Calculated properties

## Co3Ni4Cu (space group P4mm)
PBE results
unit cell volume (8 atoms): 88.11 Å³
volume per atom: 11.01 Å³

## ThZrO4 (space group P2_1/m)
HSE06 results
unit cell volume: 149.2 Å³
number of formula units Z: 2

## Ti2PdAl (space group P4/mmm)
r2SCAN results
volume of the unit cell: 62.96 Å³
number of formula units Z: 1

## V3Ni2Si (space group Fd-3m)
r2SCAN+rVV10 results
volume of the conventional unit cell: 1185 Å³
number of formula units Z: 16

## Ti4C3Bi (space group C2/m)
r2SCAN results
volume of the conventional unit cell: 1328 Å³
number of formula units Z: 12
volume per atom: 13.83 Å³

## ordered Ga0.8Al0.2P (space group R3m)
GFN1-xTB (tight binding) results
volume of the unit cell (hexagonal axes): 668.0 Å³
number of atoms in the cell: 30

## W2MoReTe8 (space group Pmm2)
LDA results
conventional cell volume: 289.3 Å³
number of formula units Z: 1
volume per atom: 24.11 Å³

## Pb2ZrTiO6 (PZT 50/50) (space group P2_1/c)
PBEsol results
conventional cell volume (20 atoms): 259.0 Å³

## C11H10N2O3S (space group P-1)
r2SCAN+rVV10 results
cell volume: 504.9 Å³
number of atoms in the cell: 54

## IrCu2Al4 (space group Cmmm)
LDA results
cell volume V: 195.9 Å³
number of atoms in the cell: 14

## Cu2CdSiS4 (space group Pmn21)
r2SCAN results
cell volume (Z = 2): 305.9 Å³

## CaCu5-type GdCo5
PBEsol results
remark: not the ground state
volume of the conventional unit cell: 79.13 Å³
number of atoms in the cell: 6

## MnFe2Al2In (space group I4/mmm)
HSE12 results
remark: doubtful: the cell isn't fully relaxed
cell volume V: 377.6 Å³
number of formula units Z: 4

## HfIn (space group Pm-3m)
r2SCAN results
volume of the unit cell (2 atoms): 43.06 Å³

## rutile WO2 (space group P42/mnm)
PBEsol results
volume of the unit cell (Z = 2): 66.01 Å³

## Sn2GeSiO8 (space group P2/m)
MACE-MPA-0 (machine-learned potential) results
volume of the unit cell (12 atoms): 128.0 Å³

## GdPd3 (space group Pm-3m)
vdW-DF3-opt2 results
conventional cell volume: 69.28 Å³
number of atoms in the cell: 4
volume per atom: 17.32 Å³

## PtAg2Au2 (space group Cm)
HSE06 results
unit-cell volume: 170.0 Å³
number of atoms in the cell: 10
volume per atom: 17.00 Å³

## TaCu8 (space group I4/mmm)
r2SCAN results
unit cell volume (18 atoms): 223.4 Å³
volume per atom: 12.41 Å³

## ilmenite-type potassium metaantimonate
RPBE results
unit cell volume (hexagonal axes): 506.2 Å³
number of atoms in the cell: 30

## Mn2CrSiS6 (space group R3)
SevenNet-0 (machine-learned potential) results
cell volume (hexagonal axes): 448.9 Å³
number of atoms in the cell: 30

## CaCu4Cd2 (space group I4/mmm)
r2SCAN results
cell volume V (14 atoms): 237.3 Å³

## Zr2Hf4TaMoGe4 (space group I4mm)
PET-OMAD-S (machine-learned potential) results
unit cell volume (24 atoms): 439.8 Å³

## LiI (space group Fm-3m)
PBE results
conventional cell volume: 218.2 Å³
number of formula units Z: 4